DFT results

When a neutral Hf vacancy in CaHfCu4Al2 (P-6m2) (32-atom cell, from the pure elements) is calculated with AM05 (remark: doubtful: it includes the strain energy of another functional's geometry), the formation energy is 2.8 eV. We ran r²SCAN+SOC on Rh_Ge[0] (site 1 of 2) in BaCaRh2Ge2 (No. 99) (24-atom cell, μ_i = μ_i(pure element)) (remark: doubtful: it includes the strain energy of another functional's geometry) and found that its formation energy is 1.9 eV. When Vac_O[0] in Zn2VO4 (No. 91) (in the oxygen-rich limit) is calculated with r2SCAN, the formation energy is 4.0 eV. When a neutral Si vacancy in ZrSiO4 (I41/amd) (Si-rich) is calculated with r2SCAN, the formation energy is 13.5 eV. When Ga_i[0] in In3Ga2P4Sb (No. 1) (40-atom cell, μ_i = μ_i(pure element)) is calculated with r2SCAN (remark: doubtful), the formation energy is 2.8 eV. We ran MACE-MPA-0 (machine-learned potential) on a neutral Al-on-P antisite in InAl2NP2 (I-4m2) (30-atom cell, from the pure elements) and found that its formation energy is 2.6 eV. We ran r2SCAN on V_B[0] in tau-Zr2Co21B6 (in the boron-rich limit) and found that its formation energy is 2.0 eV. When V_Ca[0] in CaNi2P2 (No. 139) (in the calcium-rich limit) is calculated with r2SCAN, the formation energy is 3.3 eV. When Cd_Hg[0] in Cd4HgZnSe6 (No. 156) (48-atom cell, μ_i = μ_i(pure element)) is calculated with r2SCAN, the formation energy is -1.0 eV. We ran r²SCAN+rVV10 on Vac_Se[0] (site 2 of 4) in Mo3VSe8 (No. 25) (24-atom cell, μ_i = μ_i(pure element)) and found that its formation energy is 2.8 eV. We ran BEEF-vdW on V_Se[0] (site 3 of 3) in HfTaSe3Te (No. 156) (24-atom cell, μ_i = μ_i(pure element)) (remark: doubtful: it includes the strain energy of another functional's geometry) and found that its formation energy is 3.2 eV. We ran r2SCAN on V_Rh[0] in LaRh3Si2 (No. 74) (Wyckoff 4c, x = 0.25, y = 0.25, z = 0.25, rhodium-rich) and found that its formation energy is 2.4 eV. When Vac_P[0] in NbVP (No. 62) (in the phosphorus-rich limit) is calculated with r2SCAN, the formation energy is 3.9 eV. We ran r²SCAN+D3(BJ) on a neutral Sc vacancy in Mg2ScTaO6 (R3) (40-atom cell, from the pure elements) and found that its formation energy is 14.1 eV. We ran r2SCAN on V_N[0] in Ti3O3N2 (No. 63) (in the nitrogen-rich limit) and found that its formation energy is 2.4 eV. When V_O[0] (site 3 of 5) in Bi3NbO7 (No. 20) (44-atom cell, μ_i = μ_i(pure element)) is calculated with r²SCAN+D3(BJ), the formation energy is 3.5 eV.